Simulation summary

| Crystal | Space group | Method | Remark | Result |
|---|---|---|---|---|
| ScNiZn<sub>2</sub> | Fm-3m | PBEsol | - | unit cell volume (16 atoms) 226.5 Å³; volume per atom 14.16 Å³ |
| SrZrP<sub>2</sub> | R-3m | r²SCAN+rVV10 | - | unit-cell volume (hexagonal axes, 12 atoms) 274.7 Å³; volume per atom 22.89 Å³ |
| AgCuZnSiSe<sub>4</sub> | I-4 | PET-MAD-S 1.6 (machine-learned potential) | - | cell volume V 361.8 Å³; number of formula units Z 2; volume per atom 22.61 Å³ |
| γ-MnS | P6<sub>3</sub>mc | r2SCAN | not the ground state | cell volume V (4 atoms) 90.18 Å³ |
| Mg<sub>2</sub>ReN<sub>3</sub> | C2/c | r2SCAN | - | conventional cell volume (Z = 4) 232.6 Å³ |
| MgAg5Al2 | Immm | r2SCAN | - | unit cell volume 295.4 Å³; number of formula units Z 2 |
| Sr<sub>3</sub>MnBi<sub>2</sub>O<sub>9</sub> | P-3m1 | HSE06 | - | unit cell volume (Z = 1) 210.1 Å³ |
| BaCuZn<sub>2</sub> | R3m | OFR2 | - | unit-cell volume (hexagonal axes) 272.1 Å³; number of formula units Z 3 |
| MgCd<sub>4</sub>S<sub>5</sub> | R3m | HSE06 | - | unit cell volume (hexagonal axes) 747.7 Å³; number of formula units Z 3; volume per atom 24.92 Å³ |
| WNb<sub>6</sub>Pd | I4/mmm | PET-MAD-S 1.6 (machine-learned potential) | - | cell volume (Z = 2) 278.7 Å³ |
| LuGaO<sub>3</sub> | Imma | HSE06 | - | volume of the unit cell (20 atoms) 218.4 Å³ |
| ScInAl<sub>2</sub>O<sub>6</sub> | P-3m1 | MACE-MPA-0 (machine-learned potential) | - | volume of the conventional unit cell 109.4 Å³; number of atoms in the cell 10 |
| Ta2WCN2 | Pm | r2SCAN | - | unit cell volume 68.15 Å³; number of atoms in the cell 6 |
| CdZn<sub>3</sub>Te<sub>4</sub> | Pm | r2SCAN | - | cell volume V 241.4 Å³; number of formula units Z 1; volume per atom 30.18 Å³ |
| vacancy-ordered double perovskite Rb<sub>2</sub>PtBr<sub>6</sub> | - | PBEsol | - | unit cell volume 1098 Å³; number of atoms in the cell 36 |
| Pb<sub>2</sub>AlTaO<sub>6</sub> | Fm-3m | WC | - | volume of the conventional unit cell 481.3 Å³; number of atoms in the cell 40; volume per atom 12.03 Å³ |
| CdAl<sub>4</sub>As<sub>4</sub>Se | R3m | HSE06 | - | volume of the conventional unit cell (hexagonal axes) 717.9 Å³; number of atoms in the cell 30 |
| ZnInAsSe | R3m | r2SCAN | - | conventional cell volume (hexagonal axes, Z = 3) 310.0 Å³; volume per atom 25.83 Å³ |
| KMo<sub>2</sub>F<sub>6</sub> | I4/mmm | r²SCAN+U | - | unit cell volume 314.5 Å³; number of atoms in the cell 18; volume per atom 17.47 Å³ |
| CaAu2Al | P63/mmc | r2SCAN | - | conventional cell volume (Z = 2) 166.1 Å³ |
| V<sub>2</sub>Ir<sub>3</sub>Zn | P4/mmm | r2SCAN | - | cell volume 82.40 Å³; number of formula units Z 1 |
| Ga<sub>3</sub>P<sub>2</sub>As | P3m1 | GFN1-xTB (tight binding) | - | volume of the conventional unit cell (6 atoms) 137.7 Å³ |
| K<sub>2</sub>TiO<sub>2</sub>(O<sub>2</sub>) | Cc | HSE06 | - | unit cell volume (28 atoms) 505.1 Å³; volume per atom 18.04 Å³ |
| W<sub>2</sub>Ti<sub>2</sub>SSe<sub>7</sub> | Pm | GFN1-xTB (tight binding) | - | unit cell volume (12 atoms) 222.0 Å³ |